Computed values

| formula | symmetry | functional | result |
|---|---|---|---|
| NiTh2B10 | Pbam | DFT-r2SCAN | energy above hull 0.0 meV/atom; cohesive energy 6.67 eV/atom; states at Fermi level 0.27 per eV per atom; unenhanced Sommerfeld coefficient 8.3 mJ/(mol K²); density 7.94 g/cm³; formation energy with spin-orbit coupling -0.630 eV/atom |
| Sr2Au5Ga3 | P-4m2 | DFT-r2SCAN | energy above hull 61 meV/atom; cohesive energy 3.49 eV/atom; states at Fermi level 0.26 per eV per atom; unenhanced Sommerfeld coefficient 6.2 mJ/(mol K²); density 10.46 g/cm³; formation energy with spin-orbit coupling -0.572 eV/atom |
| AgY5S4 | C2/m | DFT-r2SCAN | energy above hull 35 meV/atom; cohesive energy 5.37 eV/atom; states at Fermi level 0.48 per eV per atom; unenhanced Sommerfeld coefficient 11.4 mJ/(mol K²); density 5.11 g/cm³ |
| Ir2AuZn8 | Cmmm | DFT-r2SCAN | energy above hull 70 meV/atom; cohesive energy 2.86 eV/atom; states at Fermi level 0.33 per eV per atom; unenhanced Sommerfeld coefficient 8.5 mJ/(mol K²); density 11 g/cm³; formation energy with spin-orbit coupling -0.186 eV/atom |
| IrNiSe4 | C2/m | r2SCAN+rVV10 | energy above hull 39 meV/atom; cohesive energy 4.23 eV/atom; states at Fermi level 0.32 per eV per atom; unenhanced Sommerfeld coefficient 4.50 mJ/(mol K²); density 8.22 g/cm³; formation energy with spin-orbit coupling -0.343 eV/atom |
| Ni2La6N | P21/c | DFT-r2SCAN | energy above hull 15 meV/atom; cohesive energy 4.67 eV/atom; states at Fermi level 0.80 per eV per atom; unenhanced Sommerfeld coefficient 16.92 mJ/(mol K²); density 6.58 g/cm³ |
| Y2Ir5AlB2 | P4/mbm | DFT-r2SCAN | energy above hull 12 meV/atom; cohesive energy 6.86 eV/atom; states at Fermi level 0.18 per eV per atom; unenhanced Sommerfeld coefficient 4.3 mJ/(mol K²); density 13.82 g/cm³; formation energy with spin-orbit coupling -0.854 eV/atom |
| MnFeRu2 | P4/mmm | DFT-r2SCAN | energy above hull 39 meV/atom; cohesive energy 5.14 eV/atom; states at Fermi level 0.71 per eV per atom; unenhanced Sommerfeld coefficient 6.72 mJ/(mol K²); density 9.83 g/cm³ |
| Al4Ga2NiY | P4/mmm | DFT-r2SCAN | energy above hull 0.0 meV/atom; cohesive energy 4.14 eV/atom; states at Fermi level 0.18 per eV per atom; unenhanced Sommerfeld coefficient 3.36 mJ/(mol K²); density 4.78 g/cm³ |
| TiTa2Ru5B2 | P4/mbm | DFT-r2SCAN | energy above hull 0.0 meV/atom; cohesive energy 7.11 eV/atom; states at Fermi level 0.22 per eV per atom; unenhanced Sommerfeld coefficient 5.1 mJ/(mol K²); density 12.05 g/cm³; formation energy with spin-orbit coupling -0.661 eV/atom |
| Zn2Ir2RuMgY3 | Amm2 | DFT-r2SCAN | energy above hull 37 meV/atom; cohesive energy 4.76 eV/atom; states at Fermi level 0.35 per eV per atom; unenhanced Sommerfeld coefficient 7.47 mJ/(mol K²); density 8.67 g/cm³; formation energy with spin-orbit coupling -0.568 eV/atom |
| U3AgCs2S8 | Cm | r2SCAN+rVV10 | energy above hull 61 meV/atom; cohesive energy 4.91 eV/atom; states at Fermi level 0.11 per eV per atom; unenhanced Sommerfeld coefficient 3.5 mJ/(mol K²); density 4.96 g/cm³; formation energy with spin-orbit coupling -1.536 eV/atom |
| Ga2RuCo | P4/mmm | DFT-r2SCAN | energy above hull 74 meV/atom; cohesive energy 4.43 eV/atom; states at Fermi level 0.43 per eV per atom; unenhanced Sommerfeld coefficient 4.08 mJ/(mol K²); density 9.81 g/cm³ |
| AlLi2K3F9 | P-3m1 | DFT-r2SCAN | energy above hull 26 meV/atom; cohesive energy 4.28 eV/atom; states at Fermi level 0.19 per eV per atom; unenhanced Sommerfeld coefficient 6.8 mJ/(mol K²); density 3.03 g/cm³ |
| PdNiMg4 | P4/mmm | DFT-r2SCAN | energy above hull 38 meV/atom; cohesive energy 2.89 eV/atom; states at Fermi level 0.40 per eV per atom; unenhanced Sommerfeld coefficient 5.58 mJ/(mol K²); density 4.24 g/cm³ |
| BiZr2Sc | Cmcm | DFT-r2SCAN | energy above hull 0.0 meV/atom; cohesive energy 4.88 eV/atom; states at Fermi level 0.92 per eV per atom; unenhanced Sommerfeld coefficient 8.64 mJ/(mol K²); density 7.43 g/cm³; formation energy with spin-orbit coupling -0.431 eV/atom |
| SnZrRu2 | P4/mmm | DFT-r2SCAN | energy above hull 73 meV/atom; cohesive energy 5.97 eV/atom; states at Fermi level 0.09 per eV per atom; unenhanced Sommerfeld coefficient 0.88 mJ/(mol K²); density 10.27 g/cm³; formation energy with spin-orbit coupling -0.579 eV/atom |
| BiAgLaSb | P4/nmm | r2SCAN+rVV10 | energy above hull 0.0 meV/atom; cohesive energy 3.99 eV/atom; states at Fermi level 0.23 per eV per atom; unenhanced Sommerfeld coefficient 2.16 mJ/(mol K²); density 8.77 g/cm³; formation energy with spin-orbit coupling -0.806 eV/atom |
| AgMoZr6 | I4/mmm | DFT-r2SCAN | energy above hull 73 meV/atom; cohesive energy 5.32 eV/atom; states at Fermi level 1.00 per eV per atom; unenhanced Sommerfeld coefficient 18.88 mJ/(mol K²); density 7.37 g/cm³ |
| ZrMgY2N | P4/mmm | DFT-r2SCAN | energy above hull 70 meV/atom; cohesive energy 4.87 eV/atom; states at Fermi level 0.61 per eV per atom; unenhanced Sommerfeld coefficient 7.25 mJ/(mol K²); density 4.75 g/cm³ |
| Mn2CuZn12 | Pmmm | DFT-r2SCAN | energy above hull 80 meV/atom; cohesive energy 1.87 eV/atom; states at Fermi level 0.30 per eV per atom; unenhanced Sommerfeld coefficient 10.8 mJ/(mol K²); density 7.20 g/cm³ |
| YSr8 | I4/mmm | DFT-r2SCAN | energy above hull 87 meV/atom; cohesive energy 1.97 eV/atom; states at Fermi level 0.90 per eV per atom; unenhanced Sommerfeld coefficient 19.17 mJ/(mol K²); density 2.75 g/cm³ |
| Ti8MoGa2 | Immm | DFT-r2SCAN | energy above hull 80 meV/atom; cohesive energy 4.64 eV/atom; states at Fermi level 0.77 per eV per atom; unenhanced Sommerfeld coefficient 19.9 mJ/(mol K²); density 5.56 g/cm³ |
| Li2AuIn | F-43m | DFT-r2SCAN | energy above hull 0.0 meV/atom; cohesive energy 2.77 eV/atom; states at Fermi level 0.29 per eV per atom; unenhanced Sommerfeld coefficient 2.76 mJ/(mol K²); density 7.96 g/cm³; formation energy with spin-orbit coupling -0.534 eV/atom |
| RhYAs | P-62m | DFT-r2SCAN | energy above hull 47 meV/atom; cohesive energy 5.37 eV/atom; states at Fermi level 0.65 per eV per atom; unenhanced Sommerfeld coefficient 4.56 mJ/(mol K²); density 8.05 g/cm³ |
| Pt2Rh3Fe | P4/mmm | DFT-r2SCAN | energy above hull 103 meV/atom; cohesive energy 5.47 eV/atom; states at Fermi level 1.15 per eV per atom; unenhanced Sommerfeld coefficient 16.26 mJ/(mol K²); density 14.85 g/cm³; formation energy with spin-orbit coupling -0.080 eV/atom |
| CoSc3As2 | Pnma | DFT-r2SCAN | energy above hull 69 meV/atom; cohesive energy 4.85 eV/atom; states at Fermi level 0.33 per eV per atom; unenhanced Sommerfeld coefficient 4.62 mJ/(mol K²); density 5.27 g/cm³ |
| Ni7Yb3B2 | P63/mmc | DFT-r2SCAN | energy above hull 0.0 meV/atom; cohesive energy 4.69 eV/atom; states at Fermi level 1.20 per eV per atom; unenhanced Sommerfeld coefficient 34.0 mJ/(mol K²); density 10.25 g/cm³; formation energy with spin-orbit coupling -0.464 eV/atom |
| Y5SbTe4 | I4/mmm | r2SCAN+rVV10 | energy above hull 22 meV/atom; cohesive energy 4.99 eV/atom; states at Fermi level 0.45 per eV per atom; unenhanced Sommerfeld coefficient 10.5 mJ/(mol K²); density 6.13 g/cm³; formation energy with spin-orbit coupling -1.529 eV/atom |
| Pd8Nb | I4/mmm | DFT-r2SCAN | energy above hull 0.0 meV/atom; cohesive energy 4.66 eV/atom; states at Fermi level 0.64 per eV per atom; unenhanced Sommerfeld coefficient 13.59 mJ/(mol K²); density 11.57 g/cm³ |
| Ba8AgAu2P | P2/m | DFT-r2SCAN | energy above hull 35 meV/atom; cohesive energy 3.01 eV/atom; states at Fermi level 0.67 per eV per atom; unenhanced Sommerfeld coefficient 19.0 mJ/(mol K²); density 4.60 g/cm³; formation energy with spin-orbit coupling -0.555 eV/atom |
| Zn3AgMg2 | Fmmm | DFT-r2SCAN | energy above hull 62 meV/atom; cohesive energy 1.90 eV/atom; states at Fermi level 0.24 per eV per atom; unenhanced Sommerfeld coefficient 3.42 mJ/(mol K²); density 5.79 g/cm³ |